r²SCAN gives RhTaGe in Pnma a 11 component of the elastic stiffness tensor in Voigt notation of 340 GPa, a 12 component of the elastic stiffness tensor in Voigt notation of 194 GPa, a 13 component of the elastic stiffness tensor in Voigt notation of 155 GPa, a 22 component of the elastic stiffness tensor in Voigt notation of 320 GPa, a 23 component of the elastic stiffness tensor in Voigt notation of 188 GPa and a 33 component of the elastic stiffness tensor in Voigt notation of 396 GPa. r²SCAN predicts that BiLa4O4I in Cmmm has a shear modulus G of 32 GPa and an E-modulus of 83 GPa. r²SCAN gives BaMn2C2 in I4/mmm a reflectance (λ = 450 nm) of 36 %, a reflectance (λ = 550 nm) of 40 %, a reflectance (λ = 633 nm) of 43 % and a reflectance (λ = 650 nm) of 45 %. r²SCAN predicts that InPdTi6 in Pm-3 has a modulus of the palladium nuclear quadrupole coupling e²Qq/h of 3.72 MHz, a highest nuclear quadrupole resonance frequency of palladium of 1.12 MHz, a Vzz(In) of 0.86 ×10²¹ V/m², an In quadrupolar asymmetry parameter ηQ of 0.00, a modulus of the indium nuclear quadrupole coupling e²Qq/h of 16.1 MHz and a highest nuclear quadrupole resonance frequency of indium of 2.69 MHz.